Calculated properties

- TbFe2SiC [C2/c, no. 15]: r2SCAN cell volume V (80 atoms) 1110 Å³, volume per atom 13.88 Å³
- LaRhGa [P6_3/mmc, no. 194]: PBEsol volume of the unit cell 128.1 Å³, number of atoms in the cell 6, volume per atom 21.36 Å³
- hcp Mg [P63/mmc]: HSE06+D3 volume of the unit cell 42.58 Å³, number of atoms in the cell 2, volume per atom 21.29 Å³
- BiMg2GaTe2 [P6_3/mmc, no. 194]: rev-vdW-DF2 volume of the unit cell (12 atoms) 416.0 Å³
- V3Mo3Ge2Si [P-62m]: LDA volume of the conventional unit cell 125.5 Å³, number of atoms in the cell 9, volume per atom 13.94 Å³
- TaN [I41md]: PBE unit cell volume 87.58 Å³, number of atoms in the cell 8
- CdS [P6_3mc, no. 186]: PET-OMat-S (machine-learned potential) unit cell volume (Z = 6) 313.8 Å³
- Sn5C3Ge2 [P3m1, no. 156]: rev-vdW-DF2 conventional cell volume (10 atoms) 217.6 Å³
- AgZr7O16 [P1, no. 1]: PBE0 volume of the conventional unit cell (24 atoms) 271.9 Å³, volume per atom 11.33 Å³
- AgCu8 [R-3, no. 148]: PET-OMat-S (machine-learned potential) volume of the unit cell (hexagonal axes, 27 atoms) 337.5 Å³, volume per atom 12.50 Å³
- CrCoIr2 [Pmmn, no. 59]: PBEsol cell volume 98.40 Å³, number of atoms in the cell 8, volume per atom 12.30 Å³
- InAlPSb [Pmm2, no. 25]: PBEsol+D3(BJ) unit-cell volume (4 atoms) 104.7 Å³, volume per atom 26.18 Å³